formula, space group, system, method, remark, result
KLuTe2, "P63/mmc, hexagonal", -, r²SCAN+rVV10 shifted to the HSE06 gap, -, calculated offset of the absorption onset above the band gap 1.02 eV; photon energy at which the direct absorption coefficient reaches 10 μm⁻¹ 3.19 eV; optical absorption coefficient for vertical transitions at a wavelength of 589 nm 0.00 per μm; ideal PCE at 0.5 μm absorber thickness (direct transitions only) 2.6 %
(O2)ZrF5, "Cmmm, orthorhombic", -, r²SCAN+rVV10, -, magnetic moment per atom 0.12 μ_B/atom
IrGe2, Cmce, -, r2SCAN meta-GGA, -, average partial charge on iridium by Bader partitioning -0.93 e; average partial charge on germanium by Bader partitioning 0.47 e
Pb3SnSeSTe2, "Pm, monoclinic", 2 + 2 superlattice, r2SCAN meta-GGA, "doubtful: the cells may differ in a second way, such as a distortion that only some of them made, so their differences needn't come from the stated change", median photon energy of the optical transitions 2.515 eV